When monoclinic Bi$_{2}$Ge$_{2}$S$_{5}$ (space group Pm, monoclinic) is calculated with r2SCAN+rVV10, the unit-cell volume (Z = 8) is 1672 Å³.